CCl3F3Si in C2/m, at 2 GPa
functional: DSH
theoretical energy gap: 10.36 eV

BeHg$_{4}$Te$_{5}$ in I$\bar{4}$
functional: DFT (LDA)
theoretical energy gap: 0.00 eV

BaNiGe2 in Cmcm
functional: BLYP
theoretical energy gap: 0.00 eV

Y$_{2}$SiO$_{4}$(CO$_{3}$) in P$\bar{1}$
functional: DFT-r2SCAN
theoretical energy gap: 5.58 eV

Cd4HgSeTe4 in Imm2, (100) surface, 9.1 Å film
functional: optB88-vdW
theoretical energy gap: 1.20 eV

CuCr$_{5}$Se$_{8}$ in F$\bar{4}$3m, -1.2% biaxial strain in the (001) plane
functional: DFT-HSE06
theoretical energy gap: 0.00 eV

ZnAlAsS in R3m, +2% biaxial strain in the (10-10) plane
functional: HSEsol
theoretical energy gap: 1.86 eV

Mg$_{4}$ZnO$_{5}$ in I4/m
functional: vdW-DF3-opt2
theoretical energy gap: 3.40 eV

GdPtBi in F-43m
functional: DFT-HSE06
theoretical energy gap: 0.00 eV

C$_{6}$H$_{8}$N$_{2}$OS in P2$_{1}$/c
functional: DFT-HSE06
theoretical energy gap: 4.41 eV

Y$_{2}$MnRu$_{3}$Si$_{4}$ in C222
functional: HISS
theoretical energy gap: 0.00 eV

IrS$_{2}$ in Pnma
functional: DFT-HSE06
theoretical energy gap: 1.12 eV
observed: optical gap = 0.9 eV (300 K, direct)

CaSb$_{2}$SnO$_{6}$ in R3
functional: r2SCANh
theoretical energy gap: 4.27 eV

Cu$_{2}$SiSe$_{3}$ in Cmc2$_{1}$
functional: DFT-PBEsol
theoretical energy gap: 0.52 eV

Ba$_{2}$RuCuN in P4/mmm
functional: DFT-HSE06
theoretical energy gap: 0.00 eV

NbCoSi in F$\bar{4}$3m, on the lattice of MoCoSi
functional: DFT (LDA)
theoretical energy gap: 0.78 eV

Sc$_{3}$Ir$_{2}$Sn in P4/mmm
functional: DFT-r2SCAN
theoretical energy gap: 0.00 eV

Pt$_{2}$AuGe$_{4}$ in C2/m
functional: DFT-r2SCAN
theoretical energy gap: 0.00 eV

CsKNa$_{2}$Li$_{12}$Si$_{4}$O$_{16}$ in I4/m
functional: DD-r2SCANH with spin-orbit coupling
theoretical energy gap: 9.06 eV

SnSi$_{9}$ in Imm2
functional: r2SCAN0
remark: doubtful
theoretical energy gap: 1.48 eV

ScAl$_{3}$ in R$\bar{3}$m
functional: DFT-HSE06
theoretical energy gap: 0.00 eV

Ba$_{3}$AlAs$_{3}$ in Cmce
functional: r2SCAN+rVV10
theoretical energy gap: 0.90 eV

TiGeO4 in Cmmm
functional: DFT-HSE06
theoretical energy gap: 2.90 eV

Nb2OTe4Cl10 in P-1
functional: DFT-HSE06
theoretical energy gap: 1.45 eV

In2Al3As3P2 in Imm2
functional: DFT-HSE06
theoretical energy gap: 1.90 eV

LaFe$_{9}$Si$_{4}$ in I4/mcm
functional: DFT-r2SCAN
theoretical energy gap: 0.00 eV

GaS in Pnnm
functional: DFT-HSE06
theoretical energy gap: 2.66 eV
observed: GaS (phase not stated): band gap = 2.5 eV (indirect, bulk)

CoPtSi$_{2}$ in Pmc2$_{1}$
functional: AM05
theoretical energy gap: 0.00 eV

C$_{21}$H$_{30}$CuF$_{6}$Sb in R3
functional: DFT-HSE06
theoretical energy gap: 4.75 eV

GdMnTeO$_{6}$ in C2/c
functional: DFT-HSE06
theoretical energy gap: 2.85 eV

LiAgCu$_{2}$Br$_{4}$ in I$\bar{4}$2m
functional: DFT-HSE06
theoretical energy gap: 2.73 eV

C12H10CuN4O11 in P-1
functional: r2SCAN+rVV10
theoretical energy gap: 1.85 eV